DFT results

DFT (PBEsol) run on Ga2Sb4N3As3 (Pmm2, #25) finished: lowest q = 0 optical phonon frequency ν_opt (minus sign if imaginary) = -269.3 cm^-1
DD-RSH-CAM run on lithium triniobate (Cmcm, #63), point defect Ni_Li (remark: further charges may be stable) finished: trap level E_t − E_v (3+/+) = 1.01 eV, trap depth E_c − E_t (3+/+) = 4.75 eV
r²SCAN+rVV10 shifted to the HSE06 gap run on BiCdCl (Cm, #8) finished: refractive index at 589 nm approximately along c* = 3.00, real part of the refractive index for E ∥ b at 589 nm = 3.13, real part of the refractive index at 589 nm with the electric field 8° off the a axis = 3.66
r2SCAN meta-GGA run on Pd8AgAs2 (Cm, #8) finished: mean Bader basin volume V_Bader of Pd = 16.0 Å^3, mean Bader basin volume V_Bader of Ag = 16.4 Å^3, mean Bader basin volume V_Bader of As = 14.1 Å^3
PET-MAD-S 1.6+D3(BJ) (machine-learned potential) run on RbBe2F5 (C2, #5) finished: lowest q = 0 optical phonon frequency ν_opt (minus sign if imaginary) = 71.42 cm^-1
r2SCAN meta-GGA run on vanadium dioxyfluoride (Cc, #9), at 300 K finished: single-grain lattice thermal conductivity κ_l (a axis, 100 nm grain) = 3.5 W m-1 K-1, intragrain lattice thermal conductivity along b for a grain size of 100 nm = 3.7 W m-1 K-1, intragranular κ_lat along the c axis (grain size 100 nm) = 6.0 W m-1 K-1
r2SCAN meta-GGA run on SrPt2CuGa4 (R-3m, #166) finished: shear modulus μ = 23.7 GPa, Young's modulus = 64.9 GPa, Poisson's ratio ν = 0.37, density ρ = 9.34 g/cm^3, B = 77.9 GPa, A_U = 9.4
r2SCAN meta-GGA run on Ca3CoIn3Sn2 (P-62m, #189) finished: Co-site μ_spin magnitude (incl. SOC) = 1.36 Bohr magnetons